Computed values

r²SCAN run on AgGdSe2 in I41md finished: total spin moment = 0.00 μB/formula unit
r2SCAN+rVV10 run on monoclinic Mg3SiPN5 in P2_1 finished: total spin moment = 0.00 μB/formula unit
HSE run on HfO2 in P4/nmm finished: total spin moment = 0.00 μB/formula unit
r2SCAN+rVV10 run on cubic ScNbRu2 intermetallic in Fm-3m finished: total spin moment = 0.00 μB/formula unit
r2SCAN+U run on orthorhombic titanium vanadium oxide TiV2O4 in Cmmm finished: total spin moment = 0.00 μB/formula unit
r²SCAN run on orthorhombic NbCoAl intermetallic in Amm2 finished: total spin moment = 0.00 μB/formula unit
vdW-DF-cx run on tetragonal NaSH in P4/nmm finished: total spin moment = 0.00 μB/formula unit
r²SCAN run on tetragonal YIn7 intermetallic in P4/mmm finished: total spin moment = 0.00 μB/formula unit
HSE06+D3 run on rhombohedral UO2F2 in R-3m finished: total spin moment = 0.00 μB/formula unit
r2SCAN+rVV10 run on Ti6N in P-31m finished: total spin moment = 0.00 μB/formula unit
r²SCAN run on tetragonal Ti4Nb13 intermetallic in I4/m finished: total spin moment = 0.00 μB/formula unit
BEEF-vdW run on Nd2MnReSn2 in P-4m2 (remark: doubtful; another spin order may be lower) finished: total spin moment = 9.88 μB/formula unit
optB86b-vdW run on YBrF in P4/nmm finished: total spin moment = 0.00 μB/formula unit
r²SCAN run on orthorhombic iron aluminum selenide FeAlSe3 in Cmc2_1 (remark: another spin order may be lower) finished: total spin moment = 0.96 μB/formula unit
LDA run on VCuCl2F in P2/m (remark: not the ground state) finished: total spin moment = 3.00 μB/formula unit
r2SCAN+U run on monoclinic CuSiO3 in P2_1/m finished: total spin moment = 0.00 μB/formula unit
r2SCAN+rVV10 run on Ca6WH12 in R-3 finished: total spin moment = 0.00 μB/formula unit
r²SCAN run on Ga5Si in R-3m finished: total spin moment = 0.00 μB/formula unit
r2SCAN+rVV10 run on Ba2CdSb2 in Cmc21 finished: total spin moment = 0.00 μB/formula unit
PBEsol+SOC run on orthorhombic NdRu2CP in Cmcm (remark: another spin order may be lower) finished: total spin moment = 3.14 μB/formula unit
GGA-PBE run on orthorhombic Ti3Fe4Al4 intermetallic in Immm finished: total spin moment = 0.15 μB/formula unit
r2SCAN+U run on orthorhombic V3O4F2 in Pmn2_1 finished: total spin moment = 5.00 μB/formula unit
r²SCAN run on monoclinic sodium chromium vanadium selenide Na2Cr2VSe6 in C2/m finished: total spin moment = 7.02 μB/formula unit
GGA-PBE run on rhombohedral scandium bismuth manganese oxide ScBi2MnO6 in R3 (remark: another spin order may be lower) finished: total spin moment = 4.0 μB/formula unit